DFT results

Within PET-MAD corrected by r2SCAN+rVV10, by classical dynamics, Sr2SnF6 [P4/nmm] is found to have a log₁₀ of the MD-simulated 800 K F self-diffusivity D* (defect-free lattice, DFT-corrected machine-learning potential, may be an upper limit) of -5.35 cm²/s and a log σ_ion (or upper bound) for F in the ideal lattice at T = 800 K of -0.06 log₁₀ of S/cm.